Calculated properties

Within r²SCAN + spin-orbit coupling, SnTa2O6 (space group C2/c) is found to have a bandgap (r2SCAN, SOC included) of 2.40 eV.